Computed values

RbSbTeO₆ (#74) by r²SCAN → magnetic moment per formula unit 0.00 μB
Co₄Mo (#87) by GGA-PBEsol (remark: another spin order may be lower) → total spin moment 3.47 μB/formula unit
Au₁₆Pt₃PdU₄ (#215) by r²SCAN (remark: another spin order may be lower) → net moment per formula unit 10.68 μB
Ga₄Co₅V (#123) by r²SCAN → net moment per formula unit 0.00 μB
ferrous aluminate (#227) by PBE+U (remark: in its own antiferromagnetic order) → total magnetic moment 0.00 μB/formula unit
Hf₂TiCr₂N₅ (#44) by r²SCAN (remark: another spin order may be lower) → net moment 4.90 μB/formula unit
thiospinel magnesium thiochromite by r2SCAN+rVV10 → magnetic moment 6.00 μB per formula unit
Tl₂AuDy (#139) by r²SCAN (remark: 4f moments left out) → total spin moment 0.00 μB per formula unit
A15 IrV₃ by r²SCAN → total magnetic moment 0.00 μB per formula unit
TcReBr₈ (#7) by r2SCAN+rVV10 → total spin moment 0.00 μB/formula unit
Ga₃Co₄Ta (#139) by r²SCAN → net moment per formula unit 2.68 μB
Ta3N5 (Cmcm) by r²SCAN → net moment per formula unit 0.00 μB
MnCd₄Te₅ (#44) by GGA-PBE (remark: another spin order may be lower) → net magnetic moment 5.0 μB/formula unit
PdMnTe₄ (#10) by r²SCAN → total spin moment 3.03 μB/formula unit
sodium metaplumbate (#15) by HSE → magnetic moment 0.00 μB/formula unit
Y₂NCl₃ (#15) by r²SCAN → magnetic moment 0.00 μB/formula unit
Mn₂La₂O₃Se₂ (#139) by HSE → total magnetic moment per formula unit 0.00 μB
BaSnS₂O₈ (#5) by GGA-PBE → total spin moment per formula unit 0.00 μB
RuTiCl₇ (#34) by r²SCAN (remark: the magnetic order is undecided) → magnetic moment per formula unit 1.00 μB
BaYCo4O7 (Cmc21) by PBE+U (remark: other calculations of this phase find no net moment) → net moment per formula unit 1.00 μB
Ge3N4 (I-43d) by r²SCAN → total spin moment per formula unit 0.00 μB
Ir₂ScSi₂ (#139) by r²SCAN → total magnetic moment 0.00 μB/formula unit
BiAlNb₆ (#129) by r²SCAN → magnetic moment 0.00 μB per formula unit
Al₃Mo (#71) by r²SCAN → total magnetic moment 0.00 μB/formula unit
cobalt(II) antimonate (#162) by HSE (remark: not the ground state) → magnetic moment 3.00 μB per formula unit
ZnTe (F-43m) by r²SCAN → total magnetic moment per formula unit 0.00 μB
Ni₇Ta (#187) by r²SCAN → total spin moment 0.00 μB per formula unit
La5CS4 (I4/m) by r2SCAN+rVV10 → total magnetic moment 0.00 μB per formula unit
Eu₃Sb₄S₉ (#62) by HSEsol → total spin moment 21.00 μB per formula unit
CrAgTe₂ (#166) by MGGAC (remark: other calculations of this phase find no net moment) → net moment 3.00 μB/formula unit
CoKN (#194) by r²SCAN → magnetic moment 0.00 μB/formula unit
LiU3O8 (Amm2) by r²SCAN → magnetic moment per formula unit 0.00 μB